{"compound": "CsF (cesium fluoride)", "space_group": "P6₃/mmc", "method": "r2SCAN", "unit cell volume [Å³]": 109.2, "number of formula units Z": 2}
{"compound": "beta-brass (CuZn)", "space_group": "Pm-3m", "method": "PET-OMat-S (machine-learned potential)", "unit cell volume [Å³]": 25.92, "number of formula units Z": 1}
{"compound": "MnAl₂Te₄", "space_group": "I-42m", "method": "PBE", "volume of the unit cell [Å³]": 447.3, "number of atoms in the cell": 14}
{"compound": "K₃CrF₆", "space_group": "Fm-3m", "method": "PBEsol", "unit cell volume (40 atoms) [Å³]": 658.4, "volume per atom [Å³]": 16.46}
{"compound": "TbN (terbium nitride)", "space_group": "Fm-3m", "method": "vdW-DF3-opt2", "unit cell volume (8 atoms) [Å³]": 118.4}
{"compound": "MnCo₄Pd", "space_group": "P2/m", "method": "PBEsol", "unit cell volume (Z = 1) [Å³]": 69.49}
{"compound": "Ta₃Cr", "space_group": "Pm-3n", "method": "rMS-RPBEl", "unit-cell volume [Å³]": 134.6, "number of atoms in the cell": 8}
{"compound": "CaAgGe₂", "space_group": "P2₁/m", "method": "PBEsol", "conventional cell volume (8 atoms) [Å³]": 165.5}